First-principles data

Compound & Symmetry & Theory & Hydrostatic piezoelectric strain constant [pC/N] & Lowest principal piezoelectric d coefficient (E ∥ polar axis) [pC/N] & Largest shear component of the piezoelectric tensor d$_{ij}$ [pC/N] & max. thickness-shear k² [%] \\
\hline
Mg$_3$MoN$_4$ & Pmn2$_1$ & r²SCAN & 3.7 & -6.1 & 17.0 & 12.8 \\